DFT results

With DFT-r2SCAN, we obtain for Na₂Lu₃(TeO₃)₄I₃ (P2/c, monoclinic) a convex hull distance ΔE_hull of 0.0 meV/atom, a cohesive energy (E_coh) of 4.64 eV per atom, a crystallographic density Dx of 6.45 g/cm³ and an energy of formation including the spin-orbit interaction of -2.038 eV per atom.

With DFT-r2SCAN, we obtain for Ra₂PdH₆ (Cmce, orthorhombic) a convex hull distance ΔE_hull of 0.0 meV/atom, a cohesive energy (E_coh) of 2.85 eV per atom, a crystallographic density Dx of 6.58 g/cm³ and an energy of formation including the spin-orbit interaction of -0.510 eV per atom.

With r²SCAN+U, we obtain for CaTiO(PO₄) (C2/c, monoclinic) a convex hull distance ΔE_hull of 2 meV/atom and a crystallographic density Dx of 3.51 g/cm³.

Calculations on CsHgBe₂F₈ (C2/m, monoclinic) with DFT-r2SCAN yield a convex hull distance ΔE_hull of 66 meV/atom, a cohesive energy (E_coh) of 3.97 eV per atom, a crystallographic density Dx of 4.36 g/cm³ and an energy of formation including the spin-orbit interaction of -2.657 eV per atom.